r2SCAN run on ZnC4H4O4 in C2 finished: volume of the conventional unit cell = 273.1 Å³, number of formula units Z = 2
r2SCAN run on orthorhombic Zn4NiPtScLa in Amm2 finished: volume of the conventional unit cell = 285.5 Å³, number of formula units Z = 2, volume per atom = 17.84 Å³
PBEsol run on cubic GaMn3 in Fm-3m (remark: not the ground state) finished: volume of the conventional unit cell = 180.3 Å³, number of formula units Z = 4, volume per atom = 11.27 Å³
r2SCAN+rVV10 run on trigonal CaLiSbCl6 in P-31c finished: volume of the conventional unit cell = 444.2 Å³, number of formula units Z = 2
r2SCAN run on trigonal AlLi3O2 in P-3m1 finished: volume of the conventional unit cell (Z = 1) = 69.18 Å³
r2SCAN run on orthorhombic CrTi5 in Cmmm finished: volume of the conventional unit cell = 194.1 Å³, number of formula units Z = 2, volume per atom = 16.18 Å³
MACE-MPA-0 (machine-learned potential) run on hexagonal TaN in P63mc (remark: doubtful: it relaxed to a cell whose proportions differ from the given one's by over 8%) finished: volume of the conventional unit cell (4 atoms) = 50.65 Å³, volume per atom = 12.66 Å³
vdW-DF-cx run on monoclinic Sn2Cu2Ba in C2/m finished: volume of the conventional unit cell (Z = 2) = 233.2 Å³
r2SCAN+rVV10 run on triclinic IrTb6I10 in P-1 finished: volume of the conventional unit cell (17 atoms) = 630.4 Å³
MEAM (force field) run on MnFe in P4/nmm finished: volume of the conventional unit cell (4 atoms) = 48.09 Å³, volume per atom = 12.02 Å³
r2SCAN run on tetragonal Mn4Mg4Si3Ge in I4mm (remark: not the ground state) finished: volume of the conventional unit cell = 382.5 Å³, number of formula units Z = 2
r2SCAN run on cubic IrMgNaH6 in F-43m finished: volume of the conventional unit cell (Z = 4) = 315.4 Å³
GAM run on tetragonal Ag3ScMgCa in I4/mmm finished: volume of the conventional unit cell (Z = 4) = 545.3 Å³
PBEsol run on Mg2ZnC3N6 in C2/m (remark: doubtful: it relaxed to a cell whose proportions differ from the given one's by over 8%) finished: volume of the conventional unit cell (24 atoms) = 257.1 Å³
HSE06 run on monoclinic GaIn4LuN6 in C2/m finished: volume of the conventional unit cell (24 atoms) = 292.5 Å³, volume per atom = 12.19 Å³
r2SCAN run on langasite-type Ga5La3GeO14 finished: volume of the conventional unit cell = 298.3 Å³, number of atoms in the cell = 23